Task: estimate the r2SCAN result for Ba9In3N2 (P-3m1, No. 164).
Answer: plasma frequency 2.03 eV, rms Fermi velocity 2.83 ×10⁵ m/s, resistivity times mean free path 38.6 ×10⁻¹⁶ Ω m² and spin polarisation of current -40 %

Q: What does r2SCAN with spin–orbit coupling give for AlIn2LaS6 (C2/c, No. 15)?
A: The valence spin splitting is 0.00 meV, the valence spin splitting coefficient α is 0.00 eV Å, the conduction spin splitting is 0.00 meV and the conduction spin splitting coefficient α is 0.00 eV Å.

Q: What does r2SCAN give for As3Mg2PSi2 (C2, No. 5)?
A: The mean electron effective mass is 0.36 m_e.

Task: estimate the r2SCAN result for GaIn3Pt (C2/m, No. 12).
Answer: unscreened plasma energy of free electrons 5.46 eV, least unscreened plasma energy over polarisations 4.85 eV, lowest plasmon 12.20 eV, plasmonic quality −ε1/ε2 at 633 nm 0.61, sunlight absorbed by an opaque piece 26 % and daylight through a 10 nm film 16 %

Task: estimate the r2SCAN result for As4Si2Sn (P-42m, No. 111).
Answer: energy above hull 69 meV/atom, cohesive energy 3.48 eV/atom, density 4.72 g/cm³ and formation energy with spin-orbit coupling -0.036 eV/atom

Task: estimate the r2SCAN+rVV10 result for amorphous Hf33Al29La25Zr13 oxide (remark: a learned potential made the glass; this method failed its lab check; its conductivities tend to be low).
Answer: Allen-Feldman thermal conductivity at 300 K 0.778 W/(m K) and thermal diffusivity at 300 K 0.335 mm²/s

Task: estimate the r2SCAN result for CuRh3Sb4Sr2 (P-4m2, No. 115).
Answer: interband ε2 (3 eV) 6.0 and interband ε2 (5 eV) 7.7

Q: What does r2SCAN give for Sr-hardystonite (strontium zinc silicate)?
A: The quadrupole coupling size (Zn) is 11.4 MHz, the highest NQR line (Zn) is 3.41 MHz, the field gradient Vzz (Si) is 3.56 ×10²¹ V/m² and the field gradient's asymmetry (Si) is 0.81.

Q: What does r2SCAN give for NiO5Ti2 (Cmcm, No. 63)?
A: The formation energy is -2.78 eV/atom.

Q: What does r2SCAN give for Al2O6W (P-31m, No. 162) (for T = 300 K)?
A: The lattice thermal conductivity is 23 W/(m K), the isotopically pure lattice thermal conductivity is 23 W/(m K), the lattice thermal conductivity in 100 nm grains is 13 W/(m K), the lattice thermal diffusivity is 7.6 mm²/s, the isochoric heat capacity is 3.00 MJ/(m³ K) and the heat capacity weighted anharmonic linewidth percent of frequency is 0.84.

Q: What does PBEsol give for Au2Cs3P2Rb (Pm, No. 6)?
A: The lowest optical phonon at the zone centre (negative if imaginary) is 32.76 cm⁻¹.

Task: estimate the PET-OMat-S (machine-learned potential) result for AlAuCaZn (Cmc21, No. 36).
Answer: lowest optical phonon at the zone centre (negative if imaginary) 64.46 cm⁻¹

Q: What does r2SCAN+rVV10 give for AlBeInS3Se (P1, No. 1)?
A: The volume is 21.5 Å³/atom.

Task: estimate the r2SCAN result for Ca5Ga6Mg (Immm, No. 71).
Answer: plasma frequency 3.77 eV, rms Fermi velocity 6.39 ×10⁵ m/s, resistivity times mean free path 23.7 ×10⁻¹⁶ Ω m², lowest plasma frequency 2.95 eV, highest plasma frequency 4.13 eV and resistivity times mean free path along best axis 19.9 ×10⁻¹⁶ Ω m²

Q: What does r2SCAN+U+rVV10 give for Br5NiRb2 (I4mm, No. 107)?
A: The magnetisation is 0.044 T.

Task: estimate the r2SCAN result for FeIrY (Imma, No. 74).
Answer: volume 17.3 Å³/atom

Q: What does r2SCAN+rVV10 give for Rb3KTl4Cl8 (R-3m)?
A: The energy above hull is 26 meV/atom, the cohesive energy is 3.18 eV/atom, the density is 4.38 g/cm³ and the formation energy with spin-orbit coupling is -1.678 eV/atom.

Q: What does r2SCAN on a learned potential's paths give for calcium vacancy hopping in Ca5Pt2 (C2/c, No. 15) (path: the easiest that leads in all three directions)?
A: The migration barrier in all three directions is 0.60 eV.

Q: What does HSE06 give for AuBa2IO2 (R-3m, No. 166)?
A: The calculated smallest direct gap is 3.463 eV.

Task: estimate the PBEsol result for Al4Se2SiSn (I-4, No. 82).
Answer: volume 24.9 Å³/atom

Q: What does r2SCAN give for CsRbGa2As2O7 (Imm2)?
A: The electrons per atom (filled shells, Cs 5p) is 5.9, the band centre from the valence band top (filled shells, Cs 5p) is -7.02 eV, the electrons per atom (filled shells, Rb 4p) is 6.0, the band centre from the valence band top (filled shells, Rb 4p) is -9.73 eV, the electrons per atom (filled shells, Ga 4s) is 0.5 and the band centre from the valence band top (filled shells, Ga 4s) is -6.19 eV.

Task: estimate the HSE06 result for Ir2MgSn2 (Pmmn, No. 59).
Answer: calculated band gap 0.00 eV

Task: estimate the PBEsol result for Br6NiSr (R-3m, No. 166) (at the lattice parameters of RaNiBr6).
Answer: lowest optical phonon at the zone centre (negative if imaginary) -29.69 cm⁻¹

Task: estimate the r2SCAN result for Sr3MgCu3 (Cmcm).
Answer: bulk modulus 32 GPa

Q: What does r2SCAN give for Cu3Sb2 (Ibam, No. 72)?
A: The plasma frequency is 6.50 eV, the rms Fermi velocity is 8.74 ×10⁵ m/s, the resistivity times mean free path is 10.5 ×10⁻¹⁶ Ω m², the lowest plasma frequency is 5.81 eV, the highest plasma frequency is 7.19 eV and the resistivity times mean free path along best axis is 8.83 ×10⁻¹⁶ Ω m².

Task: estimate the PET-OMat-S (machine-learned potential) result for Pt4Ti3 (I4/mmm, No. 139) (at the lattice parameters of Ti3Cu4).
Answer: lowest optical phonon at the zone centre (negative if imaginary) 77.99 cm⁻¹

Q: What does G₀W₀@r2SCAN give for As3Cu2PSi2 (Pmn21, No. 31) (start: r²SCAN)?
A: The lifetime of electrons at 2 eV by G0W0 is 21.4 fs, the inelastic mean free path of electrons at 2 eV by G0W0 is 8.2 nm, the lifetime of holes at 2 eV by G0W0 is 2.8 fs, the inelastic mean free path of holes at 2 eV by G0W0 is 0.7 nm and the inelastic mean free path of electrons at 5 eV by G0W0 is 1.3 nm.

Task: estimate the r2SCAN with spin–orbit coupling result for holes in BaAgScS3 (P21/m) (remark: The undoped crystal's own electrons and holes change the coefficient by 10 μV/K or more up to 10¹⁸ per cm³ at 900 K, and the second set's often at heavier doping and lower temperature too. Those values hang on the gap, and on giving electrons and holes the same relaxation time. r2SCAN usually makes a gap too narrow. HSE06 gives these bands a gap of 1.66 eV).
Answer: highest power factor over relaxation time (300 K) 6.0 ×10¹⁰ W/(m K² s), highest power factor over relaxation time (600 K) 13 ×10¹⁰ W/(m K² s) and highest power factor over relaxation time (900 K) 17 ×10¹⁰ W/(m K² s)

Task: estimate the r2SCAN+U result for CoGeO6Y2 (P21/c, No. 14) (for T = 300 K).
Answer: lattice thermal conductivity (a) 6.2 W/(m K), lattice thermal conductivity (b) 6.5 W/(m K) and lattice thermal conductivity (c) 6.2 W/(m K)

Task: estimate the r2SCAN result for Be3Ni4Si (R-3m, No. 166).
Answer: resistivity times mean free path along worst axis 8.43 ×10⁻¹⁶ Ω m²

Q: What does r2SCAN shifted to the HSE06 gap give for GaLiO4Pd (Imma, No. 74)?
A: The refractive index at long wavelengths is 2.25, the electronic permittivity is 5.07, the refractive index at 589 nm is 2.36, the birefringence at long wavelengths is 0.174, the birefringence at 589 nm is 0.197 and the Abbe number is 16.

Q: What does r2SCAN with HSE06 band edges give for interstitial hydrogen in N8O6P6Sr3 (P-3, No. 147) (in the growth regime where the defect forms most readily)?
A: The formation energy with Fermi level at valence band top (charge +1) is -1.06 eV and the formation energy with Fermi level at valence band top (charge -1) is 4.56 eV.